Computed values

Within r²SCAN, Co3GeN in Cmcm is found to have a spin polarisation at Fermi level of 89 %.
Within r²SCAN+rVV10, rubidium barium neptunium sulfide (RbBaNpS4) in I4mm is found to have an electron effective mass of 6.40 electron masses.
Mobile electrons in NaSn(C2O4)F·H2O in P-1 was studied in r²SCAN+SOC (remark: The electrons are so heavy that they may hop rather than move in bands, which the calculation assumes), where its highest power factor over relaxation time (300 K) equals 7.7 ×10¹⁰ W/(m K² s), its highest power factor over relaxation time (600 K) equals 7.7 ×10¹⁰ W/(m K² s) and its highest power factor over relaxation time (900 K) equals 6.9 ×10¹⁰ W/(m K² s).
Within r²SCAN+rVV10, indium aluminum telluride (InAlTe2) in I-42d is found to have an electron mass (in the ab plane) of 0.33 m_e and an electron mass (along c) of 0.48 m_e.
hafnium tantalum antimonide (Hf3TaSb) in C2/m was studied in r²SCAN, where its electrons per atom (filled shells, Hf 5d) equals 3.1, its band centre from the Fermi level (filled shells, Hf 5d) equals -1.92 eV, its electrons per atom (filled shells, Ta 5d) equals 4.0, its band centre from the Fermi level (filled shells, Ta 5d) equals -1.61 eV, its electrons per atom (filled shells, Sb 5s) equals 1.4 and its band centre from the Fermi level (filled shells, Sb 5s) equals -10.61 eV.
Within PBEsol+DMFT, Mn incorporated on the Ag sublattice in potassium silver arsenide (K2AgAs) in Cmcm (Mn doping level: 12.5%) is found to have a largest lasting moment of a d shell in the paramagnet of 4.284 μB and a largest instantaneous moment of a d shell of 4.351 μB.
Within r²SCAN+U, NiCrO(PO4) in C2/c is found to have an elastic constant (C44) of 103 GPa, an elastic constant (C55) of 113 GPa, an elastic constant (C66) of 104 GPa, an elastic constant (C15) of -24.9 GPa, an elastic constant (C25) of -4.1 GPa and an elastic constant (C35) of 8.6 GPa.
Within r²SCAN, Tb3Ir3Ga8 in Immm is found to have a states at the Fermi level of 0.44 per eV per atom.